DFT results

With DFT (r2SCAN), we obtain for orthorhombic Co2Mg6Ni3Rh (space group Immm, No. 71) a lowest optical phonon at the zone centre (negative if imaginary) of 83.91 cm⁻¹.
Calculations on monoclinic NiP2 (space group C2/c) with DFT-PBEsol yield a lowest optical phonon at the zone centre (negative if imaginary) of 98.01 cm⁻¹, a mean lattice thermal conductivity at 300 K of 27.64 W/(m K) and a mean lattice thermal conductivity at 300 K with a single isotope of each element of 28.37 W/(m K).
Calculations on trigonal HfS3Se5Sn3 (space group P3m1, No. 156) (under uniaxial strain of +0.5% in the [11-20] direction) with rVV10 yield a lowest optical phonon at the zone centre (negative if imaginary) of 14.60 cm⁻¹.
With SG4, we obtain for tetragonal AlCaMgZn2 (space group I-4m2, No. 119) a lowest optical phonon at the zone centre (negative if imaginary) of 107.7 cm⁻¹.
Calculations on monoclinic ordered MoS0.5SeTe0.5 (space group Pm, No. 6) ((001) in-plane biaxial strain of +2%, no out-of-plane cell relaxation) with HSE06+D3 yield a lowest optical phonon at the zone centre (negative if imaginary) of 104.0 cm⁻¹.
With HISS, we obtain for trigonal Au2BaGa2Sc (space group P-3m1, No. 164) a lowest optical phonon at the zone centre (negative if imaginary) of 57.59 cm⁻¹.
Calculations on Al4N3P (space group P-43m) (+0.75% biaxial strain in the (001) plane) with DFT-PBEsol yield a lowest optical phonon at the zone centre (negative if imaginary) of 234.2 cm⁻¹, a mean lattice thermal conductivity at 300 K of 59.88 W/(m K), a lattice thermal conductivity across the c axis at 300 K of 60.47 W/(m K), a lattice thermal conductivity along the c axis at 300 K of 58.70 W/(m K) and a mean lattice thermal conductivity at 300 K with a single isotope of each element of 59.89 W/(m K).
With hybrid DFT (HSE06), we obtain for tetragonal Al2LaY (space group P4/mmm, No. 123) a lowest optical phonon at the zone centre (negative if imaginary) of 95.85 cm⁻¹.
With DFT (r2SCAN), we obtain for tetragonal AgAlGeO4 (space group I-4, No. 82) a lowest optical phonon at the zone centre (negative if imaginary) of 71.82 cm⁻¹, a mean electronic relative permittivity of 3.044, a long-wavelength refractive index (mean over directions) of 1.745 and a birefringence (extraordinary less ordinary index) of -0.001.
Calculations on Pb3GeO (space group Pm-3m) with DFT-PBEsol yield a lowest optical phonon at the zone centre (negative if imaginary) of -28.49 cm⁻¹.
Calculations on monoclinic BaP3W (space group C2/m, No. 12) with PET-OMat-S (machine-learned potential) yield a lowest optical phonon at the zone centre (negative if imaginary) of -43.20 cm⁻¹.
Calculations on γ-GaSe (under uniaxial strain of +1.6% in the [11-20] direction) with HSE06+D3 yield a lowest optical phonon at the zone centre (negative if imaginary) of 58.15 cm⁻¹.
Calculations on In4P3Sb (space group Amm2) (+1.5% biaxial strain in the (100) plane) with GFN1-xTB (tight binding) yield a lowest optical phonon at the zone centre (negative if imaginary) of -28.90 cm⁻¹.
With WC, we obtain for tetragonal CuHfTi (space group I4mm, No. 107) a lowest optical phonon at the zone centre (negative if imaginary) of 141.1 cm⁻¹.
With DFT (r2SCAN), we obtain for orthorhombic BGa3P3Sb (space group Amm2, No. 38) a lowest optical phonon at the zone centre (negative if imaginary) of 80.92 cm⁻¹.
With DFT-PBEsol, we obtain for rhombohedral F6LuNi (space group R-3, No. 148) (using the LuRhF6 cell parameters) a lowest optical phonon at the zone centre (negative if imaginary) of 64.71 cm⁻¹.
With DFT-PBEsol, we obtain for tetragonal CdH5Rb3 (space group I4/mcm, No. 140) a lowest optical phonon at the zone centre (negative if imaginary) of 37.44 cm⁻¹, a mean electronic relative permittivity of 3.236, a long-wavelength refractive index (mean over directions) of 1.799 and a birefringence (extraordinary less ordinary index) of 0.028.
Calculations on trigonal C2Hf3N (space group P-3m1, No. 164) with hybrid DFT (HSE06) yield a lowest optical phonon at the zone centre (negative if imaginary) of 103.2 cm⁻¹.
With DFT (r2SCAN), we obtain for CaAg2GeS4 (space group I222) (+1.5% uniaxial strain along [100], other dimensions held) a lowest optical phonon at the zone centre (negative if imaginary) of 52.28 cm⁻¹.
Calculations on Al4NP2Sb (space group P-4m2) with SevenNet-l3i5 (machine-learned potential) yield a lowest optical phonon at the zone centre (negative if imaginary) of 67.75 cm⁻¹.
Calculations on monoclinic C3SSe2Y6 (space group C2/m, No. 12) with hybrid DFT (HSE06) yield a lowest optical phonon at the zone centre (negative if imaginary) of 122.5 cm⁻¹.
Calculations on hexagonal Co3Ga2Sr (space group P6/mmm, No. 191) with DFT-PBEsol yield a lowest optical phonon at the zone centre (negative if imaginary) of 66.69 cm⁻¹.
With DFT-PBEsol, we obtain for Bi2WO6 (space group Aea2) a lowest optical phonon at the zone centre (negative if imaginary) of -39.72 cm⁻¹, a mean electronic relative permittivity of 6.362 and a long-wavelength refractive index (mean over directions) of 2.522.
Calculations on tetragonal RuSiY (space group P4/nmm, No. 129) (using the YFeSi cell parameters) with hybrid DFT (HSE06) yield a lowest optical phonon at the zone centre (negative if imaginary) of 156.2 cm⁻¹.
With r2SCAN+D3(BJ)-ATM, we obtain for BaSrLa4Zn2O10 (space group I422) a lowest optical phonon at the zone centre (negative if imaginary) of 52.97 cm⁻¹, a mean electronic relative permittivity of 4.407, a long-wavelength refractive index (mean over directions) of 2.099 and a birefringence (extraordinary less ordinary index) of -0.038.
Calculations on monoclinic Ba2In3Mg (space group Cm, No. 8) (2 GPa) with DFT (r2SCAN) yield a lowest optical phonon at the zone centre (negative if imaginary) of 61.19 cm⁻¹.
Calculations on SrPb5Te6 (space group C2/m) with PET-MAD-S 1.6 (machine-learned potential) yield a lowest optical phonon at the zone centre (negative if imaginary) of 31.68 cm⁻¹.
Calculations on Ta3InB (space group Pm-3m) with DFT-PBEsol yield a lowest optical phonon at the zone centre (negative if imaginary) of 96.20 cm⁻¹.
Calculations on InGa2AlAs4 (space group I-4) with SOGGA yield a lowest optical phonon at the zone centre (negative if imaginary) of 65.35 cm⁻¹.
Calculations on orthorhombic PbTa3 (space group Cmcm, No. 63) with PET-OMat-S (machine-learned potential) yield a lowest optical phonon at the zone centre (negative if imaginary) of 55.15 cm⁻¹.
Calculations on rhombohedral ordered Ba3Mg0.5Zn0.5Se4 (space group R32, No. 155) with MACE-MPA-0 (machine-learned potential) yield a lowest optical phonon at the zone centre (negative if imaginary) of 47.89 cm⁻¹.
Calculations on tetragonal AgLuO (space group P4/nmm, No. 129) with AM05 yield a lowest optical phonon at the zone centre (negative if imaginary) of 48.18 cm⁻¹.